First-principles data

- Zn₆RuLa₂ in C2/m, #12: DFT-r2SCAN L* (CIELAB colour) 80, CIE a* 0.00, yellowness (b*) 3, CIELAB chroma C* 3